Computed values

triclinic MgGe4V2O12 in P1 | r2SCAN+U | K_0: 109 GPa
cubic perovskite BaNbO3 in Pm-3m, manganese replacing niobium (Mn(Nb)), 25% Mn | PBEsol+DMFT | maximum PM-phase persistent d-shell moment: 4.803 μ_B | largest unscreened (instantaneous) d-shell local moment: 4.823 μ_B
orthorhombic CN in Pnnm | r²SCAN | formation energy per atom: 0.3 eV/atom
Ca3Si2O7 in P21/c | r²SCAN | distance to the convex hull: 5 meV atom⁻¹ | cohesion energy: 6.26 eV/atom | density: 2.98 g/cm³ [measured: density = 3 g/cm³ (rankinite, calculated from X-ray cell)]
Zn3GaS4Br in I-4, (001) surface | band alignment in G0W0 (on r2SCAN's bands) | ionisation energy of the most stable surface (G₀W₀): 8.77 eV | surface electron affinity from one-shot GW: 5.54 eV
ZnIn2Te4 in P-42m | r2SCAN+rVV10 and r2SCAN (remark: signs depend on the cell's orientation) | piezoelectric coefficient d14: 5.7 pC/N | piezoelectric coefficient d36: 7.0 pC/N
trigonal TlGeSbBr6 in P312 | r²SCAN | cell volume per atom: 36 Å³/atom
orthorhombic Pd3PtAg4 in Immm | r²SCAN | resistivity–mean free path product along the worst axis: 15.0 ×10⁻¹⁶ Ω m²
tetragonal Ti2RuNi2Al5 in P4/mmm | GGA-PBEsol (remark: without LO-TO splitting) | top zone-centre optical mode: 363 cm-1
orthorhombic carnegieite NaAlSiO4, hydrogen interstitial (H(i)), in the growth that favours it most | r2SCAN with HSE06 band edges | energy of defect formation with the Fermi level at the gap centre: 1.40 eV
orthorhombic Ca3CdO4 in Cmmm | r2SCAN's bands fitted to HSE06's (with spin-orbit coupling) | energy gap E_g of the band structure used, at the HSE06+SOC level: 4.25 eV
tetragonal RhPd4Zn5 in P4/mmm, (101) surface plane, 8.9 Å film | r²SCAN | calculated electronic band gap: 0.0 eV
monoclinic RbAgLaBr5 in C2/c | r2SCAN+rVV10 | EFG tensor eigenvalue V_zz for La: -5.47 ×10²¹ V/m² | η_Q(La): 0.80 | magnitude of C_Q(La): 27.2 MHz | highest La NQR frequency: 5.43 MHz
orthorhombic MgGeS3 in Pnma | LAK | reciprocal of the direction-averaged inverse hole effective mass: 0.494 m_e | median energy of optical transitions: 4.208 eV
tetragonal ScNbSi2O8 in I-4m2, at 600 K | r²SCAN | third-order force as a percentage of the second-order force for classical thermal displacements: 17 | % of heat-carrying phonon scattering from 4ph processes: 8 | percentage contribution of tunneling to thermal conductivity: 10
tetragonal Y4RuCo in I422 | GGA-PBEsol | DOS within ~0.2 eV of E_F: 1.163 states/eV per atom | Hill shear modulus: 13.27 GPa | Young's modulus (Voigt–Reuss–Hill average): 37.62 GPa | elastic constant C11: 127.9 GPa | elastic constant C12: 66.13 GPa | elastic constant C13: 45.60 GPa